Computed values

Formula, Space group, Method, Remark, Enthalpy of formation [eV per atom]
TaIrO5, "P-1, triclinic", r2SCAN+rVV10, -, -1.92
MnSrSeO6, "P312, trigonal", LDA, doubtful: it includes the strain energy of another functional's geometry, -1.92
PuMnCl6, "C2/m, monoclinic", r2SCAN+U+rVV10, -, -1.87
SnTh5Si2, "I4/mcm, tetragonal", r²SCAN, -, -0.58
Cu2Mo2O5, Pmma, r2SCAN+rVV10, -, -1.59
MnPb2Rb3F9, "P-3m1, trigonal", r2SCAN+U, -, -2.78
AlGa3Sb4, "P-43m, cubic", r2SCAN+rVV10, -, -0.21
Pt3Nb4Ti, "Cmmm, orthorhombic", LDA, doubtful: it includes the strain energy of another functional's geometry, -0.55
Ba2Mg3Zn4, Cmce, r²SCAN, -, -0.08
Zr2VN3, Amm2, HSE06, -, -1.25
Mg5Y, P4/mmm, MACE-MPA-0 (machine-learned potential), -, -0.03
Sn2AgSb3, "Immm, orthorhombic", r²SCAN, -, 0.09